{"compound": "CuAsTe3", "space_group": "Cmc21", "method": "MACE-MPA-0 (machine-learned potential)", "remark": "doubtful: the cell is unstable against strain in DFT", "bulk modulus [GPa]": 45}
{"compound": "rhombohedral intermetallic Rh2CoNiAl4", "space_group": "#166", "method": "PET-OMat-S (machine-learned potential)", "remark": "doubtful: the cell is unstable against strain in DFT", "bulk modulus [GPa]": 175}
{"compound": "PdNiTe4", "space_group": "P2/m", "method": "HSE06+D3(BJ)", "bulk modulus [GPa]": 78}
{"compound": "tetragonal intermetallic NbZn", "space_group": "#123", "method": "PBEsol", "bulk modulus [GPa]": 160}
{"compound": "Heusler ScPd2In", "space_group": "#225", "method": "r2SCAN", "bulk modulus [GPa]": 133}
{"compound": "tetragonal intermetallic V2MnRu3", "space_group": "#123", "method": "r2SCAN", "bulk modulus [GPa]": 223}
{"compound": "monoclinic intermetallic Sr2PdAg", "space_group": "#11", "method": "MACE-MPA-0 (machine-learned potential)", "bulk modulus [GPa]": 31}
{"compound": "tetragonal Ag2ZnAlSe4 (silver zinc aluminum selenide)", "space_group": "#82", "method": "r²SCAN+rVV10", "bulk modulus [GPa]": 62}
{"compound": "monoclinic Mo8O23 (molybdenum oxide)", "space_group": "#13", "method": "r²SCAN+U", "bulk modulus [GPa]": 96}
{"compound": "monoclinic C8H8N6NiS2", "space_group": "#14", "method": "r²SCAN+rVV10", "bulk modulus [GPa]": 16}
{"compound": "tetragonal tetraberyllium boride", "space_group": "#129", "observed": "bulk modulus 132 GPa (ceramic, contains BeO and BeB2 impurities and some porosity)", "method": "r2SCAN", "bulk modulus [GPa]": 141}
{"compound": "monoclinic molybdenum pentoxide", "space_group": "#7", "method": "r²SCAN+U", "bulk modulus [GPa]": 57}
{"compound": "monoclinic C24Cl16N2", "space_group": "#14", "method": "SevenNet-l3i5+D3(BJ) (machine-learned potential)", "bulk modulus [GPa]": 9}
{"compound": "rhombohedral Ag3MnSc3Se8 (silver manganese scandium selenide)", "space_group": "#166", "method": "r2SCAN", "bulk modulus [GPa]": 59}
{"compound": "rhombohedral ordered Hg0.25Zn0.75Se0.5Te0.5", "space_group": "#160", "method": "Stillinger-Weber (force field)", "bulk modulus [GPa]": 67}
{"compound": "tetragonal Sc2InSi2 (scandium indium silicide)", "space_group": "#127", "method": "r2SCAN", "bulk modulus [GPa]": 94}
{"compound": "rhombohedral cuprous chromite", "space_group": "#166", "observed": "bulk modulus 156 GPa (delafossite, rhombohedral, powder, high-pressure XRD)", "method": "PBE+U", "bulk modulus [GPa]": 155}
{"compound": "rhombohedral Sr3GdB3N6", "space_group": "#166", "method": "r2SCAN", "bulk modulus [GPa]": 97}
{"compound": "Sc3AuAl3Ge2", "space_group": "P-62m", "method": "r2SCAN", "bulk modulus [GPa]": 103}
{"compound": "tetragonal intermetallic Hf4PdAg", "space_group": "#123", "method": "r2SCAN", "bulk modulus [GPa]": 131}
{"compound": "orthorhombic intermetallic La2PtCu3", "space_group": "#25", "method": "r2SCAN", "bulk modulus [GPa]": 83}
{"compound": "hexagonal V4ZnC2P", "space_group": "#187", "method": "r2SCAN", "bulk modulus [GPa]": 190}
{"compound": "orthorhombic TiSi3C4", "space_group": "#25", "method": "GFN1-xTB (tight binding)", "bulk modulus [GPa]": 182}
{"compound": "ScZr3C2Te2", "space_group": "P3m1", "method": "r2SCAN", "bulk modulus [GPa]": 132}